formula & space group & theory & result \\
\hline
CH4NaO7P2Sm & P21/c & r²SCAN+rVV10 & principal EFG component V$_{zz}$ at the Na site 0.87 ×10²¹ V/m²; asymmetry parameter of the electric field gradient at Na 0.85; modulus of the sodium nuclear quadrupole coupling e²Qq/h 2.19 MHz; frequency of the uppermost Na NQR line 1.22 MHz; principal EFG component V$_{zz}$ at the C site 0.19 ×10²¹ V/m²; asymmetry parameter of the electric field gradient at C 0.49 \\
MoMn2Co & Fm-3m & r2SCAN & imaginary part of the interband dielectric function at 0.5 eV 14; imaginary part of the interband dielectric function at 0.75 eV 21; imaginary part of the interband dielectric function at 1 eV 31; imaginary part of the interband dielectric function at 1.25 eV 26; imaginary part of the interband dielectric function at 1.5 eV 37; imaginary part of the interband dielectric function at 2 eV 32 \\